First-principles data

formula	symmetry	system	theory	remark	result
AgCuZnGeS₄	I4̄, no. 82	-	DFT (LDA)	-	hole conductivity effective mass (directional harmonic mean) 0.210 m0
SrAl₂PtO₆	R3̄, no. 148	-	DFT (r2SCAN)	-	hole conductivity effective mass (directional harmonic mean) 2.302 m0; median photon energy of the optical transitions 8.055 eV
MoTe2	P-6m2	sheet, 1 layer	rVV10	-	hole conductivity effective mass (directional harmonic mean) 0.711 m0
TlAgMnSnI₆	R3, no. 146	-	MS2	-	hole conductivity effective mass (directional harmonic mean) 0.644 m0; max. atomic spin moment m_s 4.337 μB
Zn₂SiO₄-II	-	-1% strain applied along the [001] axis	DFT-PBEsol	doubtful	hole conductivity effective mass (directional harmonic mean) 2.703 m0
MnGe₂O₅	P1̄, no. 2	lattice parameters set to HgGe₂O₅ values	DFT (r2SCAN)	doubtful	hole conductivity effective mass (directional harmonic mean) 6.586 m0
Al4P3N	P-43m	-	hybrid DFT (HSE06)	-	hole conductivity effective mass (directional harmonic mean) 0.402 m0
RbKBaSnI₆	R3, no. 146	-	DFT (r2SCAN)	-	hole conductivity effective mass (directional harmonic mean) 1.233 m0; maximum phonon frequency at Γ (simulation cell) 105.0 1/cm; energy relative to the composition-weighted average of K₂BaSnI₆ and Rb₂BaSnI₆ in their R3 forms 1.701 meV per atom
Hf2SSe3	Pmn21	sheet, 2 layers	optB88-vdW	-	hole conductivity effective mass (directional harmonic mean) 0.194 m0
SrCa₂As₂	P3̄m1, no. 164	-	mBEEF	-	hole conductivity effective mass (directional harmonic mean) 0.679 m0
Sc₂PbZrO₆	R3, no. 146	-	DFT (r2SCAN)	-	hole conductivity effective mass (directional harmonic mean) 6.620 m0; median photon energy of the optical transitions 7.331 eV
Nb3ReS8	R3m	-	DFT (r2SCAN)	-	hole conductivity effective mass (directional harmonic mean) 1.139 m0
NaCu3SSe	P3m1	-	DFT (r2SCAN)	-	hole conductivity effective mass (directional harmonic mean) 0.587 m0
Sr₄TeSe₃	Pmmm, no. 47	-	DFT-PBEsol	-	hole conductivity effective mass (directional harmonic mean) 0.389 m0; polycrystalline shear modulus in the Voigt-Reuss-Hill approximation 26.95 GPa; Young's modulus (Voigt–Reuss–Hill average) 66.71 GPa; Poisson's ratio (Hill) 0.238; speed of sound (longitudinal, polycrystalline) 4.067 km s⁻¹
Ag₂ZnSiSe₂S₂	Pc, no. 7	-	DFT-PBEsol	doubtful	hole conductivity effective mass (directional harmonic mean) 0.866 m0